DFT results

Calculations on monoclinic MgMoO$_{4}$ (C2/c, monoclinic) with r²SCAN+rVV10 yield a conventional cell volume of 266.9 Å³ and a number of formula units Z of 4.

Calculations on orthorhombic Hf$_{6}$NbAl$_{5}$ (Cmmm, orthorhombic) with r²SCAN yield a conventional cell volume (24 atoms) of 452.9 Å³.

Calculations on tetragonal RhPd$_{6}$Ag (P4/mmm, tetragonal) with r²SCAN yield a conventional cell volume of 121.0 Å³ and a number of formula units Z of 1.

With PET-OMat-S (machine-learned potential), we obtain for hexagonal Hf$_{3}$Ru$_{3}$BiAsP (P$\bar{6}$, hexagonal) a conventional cell volume (Z = 1) of 156.2 Å³.

With PBE, we obtain for trigonal Nb$_{2}$CP (P3m1, trigonal) a conventional cell volume of 67.63 Å³ and a number of formula units Z of 1.

Calculations on Ba2Mg4Bi3Sb (P3m1) with HSE06 yield a conventional cell volume (10 atoms) of 337.0 Å³.

Calculations on LiSnCl3 (Pm) with r²SCAN yield a conventional cell volume of 140.1 Å³, a number of atoms in the cell of 5 and a volume per atom of 28.01 Å³.

With PBE, we obtain for Hf2Ag (I4/mmm) a conventional cell volume (6 atoms) of 124.9 Å³ and a volume per atom of 20.82 Å³.